Calculated properties

compound; symmetry; case; method; remark; defect formation energy with E_F halfway between the VBM and CBM [eV]
WSeS; P-6m2; S-on-Se antisite (SSe), under the most favorable growth conditions for the defect; r2SCAN+rVV10 with HSE06 band edges; -; -0.08
o'-P2O5; Pnma; interstitial O, in the growth that favours it most; r2SCAN+rVV10 with HSE06 band edges; -; 2.50
Cu2ZnIn2S5; Cm; Pr on In's site, site 2a at 0.6 0 0.6, in the growth that favours it most; r2SCAN with HSE06 band edges; -; 1.27
CsTmZnTe3; Cmcm; Te vacancy, site 8f at 0 0.38 0.55, in the growth that favours it most; r2SCAN+rVV10 with HSE06 band edges; further charges may be stable; 1.66
defect chalcopyrite Ga2ZnSe4; I-4; Si substitutional on Ga (SiGa), 2c site at fractional coordinates (0, 0.5, 0.25), growth optimized for forming this defect; r2SCAN with HSE06 band edges; -; 0.33
Rb2ZnH4; Pnma; interstitial H, in equilibrium with the phases into which the crystal would decompose; r2SCAN with HSE06 band edges; further charges may be stable; 1.54
La2SnS5; Pbam; Al on Sn's site, in the growth that favours it most; r2SCAN with HSE06 band edges; further charges may be stable; 0.94
chalcostibite-type CuSbSe2; -; interstitial H (H_i), under the most favorable growth conditions for the defect; r2SCAN+rVV10 with HSE06 band edges; -; 1.63
RhScF6; R-3; interstitial Rh (Rh_i), under the most favorable growth conditions for the defect; r2SCAN with HSE06 band edges; -; 3.34
SnMgCu2Te4; I-42m; Sb substitutional on Sn (SbSn), under the most favorable growth conditions for the defect; r2SCAN+rVV10 with HSE06 band edges; -; 0.75
BeAg2SiSe4; I-4; Se-on-Si antisite (SeSi), under the most favorable growth conditions for the defect; r2SCAN with HSE06 band edges; further charges may be stable; 1.56
HfSrSi3O9; P-6c2; interstitial H (H_i), under the most favorable growth conditions for the defect; r2SCAN with HSE06 band edges; -; 1.14
Tl2GeSe3; P-1; Sb substitutional on Ge (SbGe), under the most favorable growth conditions for the defect; r2SCAN+rVV10 with HSE06 band edges; -; 0.60
Ga2CaO4; P2_1/c; N substitutional on O (NO), Wyckoff site 4e at 0.14, 0.74, 0.07, growth conditions giving the lowest defect formation energy; r2SCAN with HSE06 band edges; -; 2.40
Ba5Se4S; Immm; N substitutional on Se (NSe), 4j position, fractional coordinates 0.5, 0, 0.1, at the defect's most favourable allowed chemical potentials; r2SCAN+rVV10 with HSE06 band edges; -; 1.71
Bi2NdO4Br; P4/mmm; Pb substitutional on Bi (PbBi), under the most favorable growth conditions for the defect; r2SCAN with HSE06 band edges; -; 0.36
Ca3B2O6; R-3c; Li substitutional on Ca (LiCa), under the most favorable growth conditions for the defect; r2SCAN with HSE06 band edges; further charges may be stable; -0.34
SnSrO3; Cmcm; vacancy on the O sublattice (VO), 4c site at fractional coordinates (0, 0.93, 0.25), growth optimized for forming this defect; r2SCAN with HSE06 band edges; -; 0.22
ZnMg3Se4; P-43m; Er substitutional on Zn (ErZn), under the most favorable growth conditions for the defect; r2SCAN+rVV10 with HSE06 band edges; -; 0.61
AlIrFeTi; F-43m; vacancy on the Ti sublattice (VTi), under the most favorable growth conditions for the defect; r2SCAN with HSE06 band edges; -; 2.83
InLaGeS4; P2_1; Zr substitutional on La (ZrLa), under the most favorable growth conditions for the defect; r2SCAN+rVV10 with HSE06 band edges; -; 0.96
SnCdCu2Te3S; Cm; Sb substitutional on Sn (SbSn), under the most favorable growth conditions for the defect; r2SCAN+rVV10 with HSE06 band edges; -; 0.76
Al4SbAs3; P-43m; Si substitutional on Al (SiAl), under the most favorable growth conditions for the defect; r2SCAN+rVV10 with HSE06 band edges; -; 0.60
GaSr2SiP; P2_1/m; Ho substitutional on Sr (HoSr), Wyckoff site 2e at 0.23, 0.25, 0.96, growth conditions giving the lowest defect formation energy; r2SCAN+rVV10 with HSE06 band edges; further charges may be stable; 0.77